DFT results

r2SCAN+U predicts that TlCa5Co2(SeO3)8 in C2 has a volume of the conventional unit cell (Z = 4) of 2610 Å³.

r2SCAN predicts that Sr8LaMn in P-3m1 has a volume of the conventional unit cell (20 atoms) of 1032 Å³.

r2SCAN predicts that Al2Zn5Au5 in #166 has a volume of the conventional unit cell (hexagonal axes) of 592.6 Å³ and a number of formula units Z of 3.

LDA predicts that BiTiSr2O6 in #225 has a volume of the conventional unit cell of 543.6 Å³ and a number of formula units Z of 4.

r2SCAN gives ScGaO3 in Pm-3m a volume of the conventional unit cell of 65.62 Å³ and a number of formula units Z of 1.

r2SCAN+U predicts that Fe3OF5 in Pmn21 has a volume of the conventional unit cell (18 atoms) of 212.2 Å³ and a volume per atom of 11.79 Å³.

PBE predicts that Fe3Co3LiSi3Ge in #160 has a volume of the conventional unit cell (hexagonal axes) of 391.0 Å³, a number of atoms in the cell of 33 and a volume per atom of 11.85 Å³.

SevenNet-l3i5 (machine-learned potential) predicts that InCu3SrO4 in #40 has a volume of the conventional unit cell (Z = 4) of 509.5 Å³.

PBEsol predicts that NiS (nickel(II) sulfide) in #225 has a volume of the conventional unit cell of 100.8 Å³, a number of formula units Z of 4 and a volume per atom of 12.61 Å³.

BEEF-vdW predicts that Cu3Au-type TiPt3 has a volume of the conventional unit cell (Z = 1) of 62.28 Å³.

PBEsol+D3 predicts that Na2CsAs in #166 has a volume of the conventional unit cell (hexagonal axes, Z = 3) of 383.9 Å³.

PBEsol gives Cd4STe3 in Pmm2 a volume of the conventional unit cell of 252.2 Å³ and a number of formula units Z of 1.

PET-OMat-S (machine-learned potential) predicts that Co2GeSi in P21 has a volume of the conventional unit cell of 93.35 Å³ and a number of atoms in the cell of 8.

SevenNet-0 (machine-learned potential) predicts that CuCo7Nb4 in #10 has a volume of the conventional unit cell (12 atoms) of 154.7 Å³ and a volume per atom of 12.89 Å³.

PBEsol predicts that Nb4VN5 in #187 has a volume of the conventional unit cell of 102.3 Å³, a number of formula units Z of 1 and a volume per atom of 10.23 Å³.

TPSS gives SnAgMg in #216 a volume of the conventional unit cell of 274.7 Å³ and a number of atoms in the cell of 12.

r2SCAN gives AgPd6Ta in #123 a volume of the conventional unit cell (Z = 1) of 123.0 Å³.

r2SCAN+rVV10 gives GaPdCu2 in #123 a volume of the conventional unit cell of 51.36 Å³, a number of atoms in the cell of 4 and a volume per atom of 12.84 Å³.

r2SCAN predicts that In4PtIr2Sr in #123 has a volume of the conventional unit cell of 178.6 Å³ and a number of formula units Z of 1.

PET-MAD-S 1.6 (machine-learned potential) predicts that SnGeSeS3 in P1 has a volume of the conventional unit cell (6 atoms) of 163.3 Å³ and a volume per atom of 27.22 Å³.

PBEsol predicts that WGeSi in #129 has a volume of the conventional unit cell of 89.04 Å³ and a number of atoms in the cell of 6.

r2SCAN+rVV10 gives Th3Bi2O8I2 in #139 a volume of the conventional unit cell of 556.2 Å³ and a number of formula units Z of 2.

PBEsol predicts that In2KTlO2 in #8 has a volume of the conventional unit cell (Z = 2) of 261.1 Å³.

r2SCAN gives Ba3InGaSi2 in Imm2 a volume of the conventional unit cell of 452.6 Å³, a number of atoms in the cell of 14 and a volume per atom of 32.33 Å³.